Computed values

| crystal | space group | theory | result |
|---|---|---|---|
| La2HgO4 (lanthanum mercury oxide) | C2/m | HSE06 | volume of the unit cell (28 atoms) 493.6 Å³ |
| AgAuY2O4 | P-6m2 | GGA-PBEsol | volume of the unit cell 129.3 Å³; number of formula units Z 1 |
| Mg4S2SeTe | Pm | r²SCAN | volume of the unit cell 208.3 Å³; number of formula units Z 1; volume per atom 26.04 Å³ |
| SnPbGe3Si3 | Pm | GGA-PBEsol | volume of the unit cell 198.3 Å³; number of formula units Z 1 |
| Ba2Pt6SiB | R-3m | r²SCAN | volume of the unit cell (hexagonal axes) 573.0 Å³; number of atoms in the cell 30 |
| Ti6PtAuN2 (titanium platinum gold nitride) | Fm-3m | r²SCAN | volume of the unit cell (40 atoms) 549.6 Å³ |
| graphite (carbon) | P63/mmc | rVV10 | volume of the unit cell (4 atoms) 35.20 Å³ |
| In2GaAl2P5 | Cm | GFN1-xTB (tight binding) | volume of the unit cell 470.1 Å³; number of formula units Z 2 |
| Ag2Ni3P | R-3m | GGA-PBE | volume of the unit cell (hexagonal axes) 237.5 Å³; number of formula units Z 3 |
| LiAgTe | P-6m2 | vdW-DF3-opt2 | volume of the unit cell (3 atoms) 77.38 Å³; volume per atom 25.79 Å³ |
| ilmenite cadmium metastannate | - | AM05 | volume of the unit cell (hexagonal axes, 30 atoms) 398.8 Å³ |
| VO(H2PO2)2·H2O | C2/c | r2SCAN+U+rVV10 | volume of the unit cell (Z = 4) 594.6 Å³ |
| K4CdPu3O12 (potassium cadmium plutonium oxide) | Im-3m | r²SCAN | volume of the unit cell (40 atoms) 608.0 Å³ |
| VRu3Te6 (vanadium ruthenium telluride) | R-3 | GGA-PBEsol | volume of the unit cell (hexagonal axes, 30 atoms) 651.6 Å³ |
| Er2EuPt2 intermetallic | P4/mbm | PBE+U | volume of the unit cell 243.1 Å³; number of atoms in the cell 10 |
| Sc2W intermetallic | I4/mmm | HSE03 | volume of the unit cell (6 atoms) 127.6 Å³ |
| red copper oxide | Pn-3m | GGA-PBE | volume of the unit cell (6 atoms) 80.25 Å³ |
| Zr3Ni | Cmcm | revTPSS | volume of the unit cell (16 atoms) 310.7 Å³ |
| Ti2VIn intermetallic | P4/mmm | r²SCAN | volume of the unit cell 69.56 Å³; number of atoms in the cell 4 |
| DyNiPtO4 (dysprosium nickel platinum oxide) | P21/c | r2SCAN+U | volume of the unit cell (28 atoms) 320.3 Å³ |
| Ru7IrO16 (ruthenium iridium oxide) | Immm | r²SCAN | volume of the unit cell (Z = 2) 503.5 Å³ |
| Pb2ZrTiO6 | Pmm2 | vdW-DF-cx | volume of the unit cell (10 atoms) 136.1 Å³ |
| Rb2RhO4 (rubidium rhodium oxide) | C2/m | r²SCAN | volume of the unit cell 560.0 Å³; number of atoms in the cell 28 |
| K2Cu2CrTe4 (potassium copper chromium telluride) | C2/m | r²SCAN | volume of the unit cell (Z = 2) 492.1 Å³ |